Calculated properties

formula & theory & remark & result \\
\hline
P63/mmc Re(0001) on P-1 Mg2V2O7(001) & r²SCAN+rVV10 & this method failed a lab check: work of separation & ideal work of separation 1.19 J m⁻² \\
Pb(111) on NiSi(111) (MnP structure) & r²SCAN+rVV10 & - & ideal work of separation 1.45 J m⁻²; Wad (capped at 2γ_metal) 0.93 J m⁻²; contact angle (CA) 0 deg; interfacial separation 1.84 Å \\
P63/mmc Pr(0001) on P63/mmc V2AlC(0001) & r²SCAN+rVV10 & - & ideal work of separation 2.98 J m⁻²; shortest interatomic distance across the interface 2.82 Å; contact potential across the interface -1.59 eV \\
P63mc InN(11-20) on I41/amd NbBO4(100) & r²SCAN+rVV10 & - & ideal work of separation 1.07 J m⁻²; shortest interatomic distance across the interface 2.09 Å; interfacial dipole -0.87 eV \\